formula  symmetry  case  theory  remark  result
La2Th2Pu intermetallic  R-3m, No. 166  -  r2SCAN+rVV10  -  magnetic moment per atom 1.34 μ_B/atom
Rh2WGa intermetallic  P4/mmm, No. 123  -  DFT (r2SCAN)  -  ħω_p 5.47 eV; root-mean-square Fermi velocity 6.88 ×10⁵ m/s; ρλ 12.7 ×10⁻¹⁶ Ω m²; min. plasma freq. 5.45 eV; ωp,max 5.50 eV; ρ × λ (best axis) 12.7 ×10⁻¹⁶ Ω m²
ordered In0.5Ga0.5F2  Cmcm, No. 63  -  DFT (r2SCAN)  -  Ga quadrupolar coupling constant CQ (absolute value) 26.2 MHz; frequency of the uppermost Ga NQR line 13.1 MHz
strontium oxide (SrO2)  C2/c, No. 15  H_i  r2SCAN with HSE06 band edges  -  ZPL position for electron capture by a center of charge 0 3.48 eV; relaxation energy for electron capture in charge state 0 1.15 eV; mean phonon energy ħω for electron capture at q = 0 43 meV; lower-bound Huang-Rhys factor for capture of an electron by the defect with charge 0 26.7; classical electron capture barrier ΔEb (initial charge 0) 1.17 eV; photoluminescence peak energy for radiative recombination of a conduction-band electron with the defect in charge state 0 2.32 eV
ordered BaMg0.75Cd0.25  Im-3m, No. 229  -  mBEEF  -  electronic density of states near the Fermi level (within about 0.4 eV) 0.928 states/eV per atom
Pd8In2As  Immm  -  DFT (r2SCAN)  -  number of electrons in occupied 4s states per As atom 1.6; centroid of the occupied As 4s PDOS (EF = 0) -12.24 eV; number of electrons in occupied 4p states per As atom 3.4; centroid of the occupied As 4p PDOS (EF = 0) -4.83 eV
SrHfO3(010) (Pnma) on SrRuO3(010) (Pnma)  -  -  r2SCAN+rVV10  an idealized interface; this method failed its lab check  inverse interfacial capacitance density including ionic relaxation 0.6 m²/F; static EOT adder with relaxed ions 0.2 Å
SiSe2  P21/c  B on Si's site, site 4e at 0.36 0.2 0.36, in the growth that favours it most  r2SCAN+rVV10 with HSE06 band edges  -  midgap formation energy 0.33 eV
RuOCl2  Immm  -  r2SCAN+rVV10 and HSE06  -  high-frequency dielectric constant 12.7; lattice contribution to the static dielectric constant 12.0; refr. index 3.56; double refraction 3.278; sub-bandgap reflectance 0.315; αe 13.8 Å³ per formula unit
Ag3In2(PO4)3  C2/c  -  DFT (r2SCAN)  -  highest lattice vibrational frequency 1151 cm⁻¹; highest zone-centre LO frequency 1150 cm⁻¹; first moment of the normalized phonon density of states 418 cm⁻¹; TD derived from the average phonon frequency 801 K; maximum phonon gap width Δω_max 319 cm⁻¹; vibrational zero-point energy 77.7 meV per atom
Hf2Si5C7  R3m, No. 160  -  DFT (r2SCAN)  -  mass density 5.815 g cm⁻³; average nearest-neighbor distance ⟨dNN⟩ 1.922 Å; unit-cell edge length a 3.202 Å; c lattice constant 56.08 Å; Hf-site bond length averaged over the 4 nearest neighbours 2.106 Å
MoPtCo  P21/m  -  DFT-PBEsol  -  incompressibility 284 GPa
Sc2AsSe  Pmmn, No. 59  -  DFT (r2SCAN)  -  elastic stiffness constant C11 160 GPa; elastic stiffness constant C12 33.5 GPa; elastic stiffness constant C13 66.9 GPa; elastic stiffness constant C22 210 GPa; elastic stiffness constant C23 32.0 GPa; elastic stiffness constant C33 155 GPa
C12H8Cu3N14O6  P-1, No. 2  -  r2SCAN+rVV10  -  minimum carbon–hydrogen bond distance d_min 1.08 Å; distance between nearest nitrogen atoms 1.14 Å; minimum carbon–oxygen bond distance d_min 1.24 Å; minimum oxygen–nitrogen bond distance d_min 1.33 Å; minimum carbon–nitrogen bond distance d_min 1.35 Å; minimum copper–oxygen bond distance d_min 1.91 Å
europium ytterbium niobium oxide (Eu2YbNbO6)  P21/c, No. 14  -  DFT (r2SCAN)  -  energy above the hull (EAH) 0.0 meV per atom; cohesive energy per atom 6.32 eV atom⁻¹; mass density 8.07 g cm⁻³; E_form (SOC) -3.344 eV atom⁻¹
TiV3C2N2  P-6m2, No. 187  -  RPA@PBEsol  doubtful: it includes the strain energy of another functional's geometry  ΔHf -0.69 eV atom⁻¹
barium manganese titanium sulfide (Ba2MnTiS6)  R-3m, No. 166  -  DFT (r2SCAN)  -  average volume per atom 22.4 Å3/atom
G-La2Si2O7  P21/c, No. 14  holes  HSE06 + SOC  The holes are so heavy that they may hop rather than move in bands, which the calculation assumes  Seebeck coefficient at 900 K and a carrier concentration of 1e+18 cm⁻³ 845 uV/K; Seebeck coefficient at 900 K and a carrier concentration of 1e+19 cm⁻³ 647 uV/K; Seebeck coefficient at 900 K and a carrier concentration of 1e+20 cm⁻³ 448 uV/K; Seebeck coefficient at 900 K and a carrier concentration of 1e+21 cm⁻³ 252 uV/K
LaPt2Al9 intermetallic  I41/amd, No. 141  -  DFT (r2SCAN)  -  Fermi-level DOS including spin-orbit effects 0.27 per eV per atom; cohesive energy with SOC 4.48 eV atom⁻¹
titanium niobium vanadium boride (Ti2NbV2B6)  Cmmm, No. 65  -  DFT (r2SCAN)  -  ħω_p 3.30 eV; root-mean-square Fermi velocity 4.10 ×10⁵ m/s; ρλ 19.6 ×10⁻¹⁶ Ω m²; min. plasma freq. 2.82 eV; ωp,max 3.88 eV; ρ × λ (best axis) 14.9 ×10⁻¹⁶ Ω m²
CuIrO2  Pmmm  -  DFT (r2SCAN)  -  average volume per atom 11.5 Å3/atom
magnesium titanium oxide (MgTi4O8)  F-43m, No. 216  -  PBEsol+DMFT at 600 K  -  relative DMFT spectral weight of the magnetic ions at the poorer gap edge (taken as 0 for no gap or a gap set by a wide band) 0.00 %
SNAS (Sr3Al3NbSi2O14)  -  -  DFT (r2SCAN)  -  high-frequency dielectric constant 3.11; lattice contribution to the static dielectric constant 8.22; refr. index 1.76; double refraction 0.039; sub-bandgap reflectance 0.076; αe 28.9 Å³ per formula unit
magnesium palladium oxide (Mg2PdO4)  Cmmm, No. 65  600 K  DFT (r2SCAN)  -  κ_lat (a axis) 7.1 W/mK; lattice thermal conductivity along the b axis 5.8 W/mK; c-axis phonon thermal conductivity kph 22 W/mK
lanthanum magnesium iridium germanide (La2MgIr3Ge4)  P-4m2, No. 115  -  DFT (r2SCAN)  -  unscreened Drude plasma energy 3.80 eV; minimum Drude plasma frequency over polarization directions 2.14 eV; position of the lowest plasmon resonance 15.63 eV; −Re(ε)/Im(ε) at a wavelength of 633 nm 0.20; solar-weighted absorptance of an optically thick sample 44 %; fraction of daylight transmitted by a 10-nm-thick film 38 %
Sr2RhZn4Ga3 intermetallic  P-4m2, No. 115  -  DFT (r2SCAN)  -  small-sphere absorption in water over the 400–700 nm range 20 μm²/μm³; small-sphere absorption in water over the 700–1350 nm range 5.1 μm²/μm³
strontium iron fluoride (SrFeF5)  P21/c, No. 14  -  r2SCAN+U  -  mean-field estimate of the ordering temperature 141 K; paramagnetic Curie–Weiss temperature -144 K
TaO2At  Cmcm, No. 63  -  r2SCAN+rVV10  -  energy above the hull (EAH) 0.0 meV per atom; mass density 8.90 g cm⁻³; E_form (SOC) -2.241 eV atom⁻¹
beta-CaSiO3  P-1, No. 2  C_O, on the 2i (0.27, 0.32, 0.28) site  hybrid DFT (HSE06)  -  (-1/-2) CTL above the VBM 5.18 eV; (-1/-2) CTL below the CBM 1.48 eV
ScVFe intermetallic  Imma, No. 74  -  DFT (r2SCAN)  -  width of the hyperbolic frequency range 0.00 eV; ⟨ε2^inter⟩ (800–2500 nm) 44
Cd3(TeO3)2Cl2  C2/m  -  r2SCAN+rVV10  -  energy above the hull (EAH) 52 meV per atom; cohesive energy per atom 3.48 eV atom⁻¹; mass density 5.25 g cm⁻³; E_form (SOC) -1.260 eV atom⁻¹
calcium magnesium tungsten nitride (Ca2MgWN4)  Pmn21, No. 31  mobile electrons  r2SCAN + SOC  -  Seebeck coefficient at 300 K and a carrier concentration of 1e+18 cm⁻³ -592 uV/K; Seebeck coefficient at 300 K and a carrier concentration of 1e+19 cm⁻³ -395 uV/K; Seebeck coefficient at 300 K and a carrier concentration of 1e+20 cm⁻³ -211 uV/K; Seebeck coefficient at 300 K and a carrier concentration of 1e+21 cm⁻³ -72 uV/K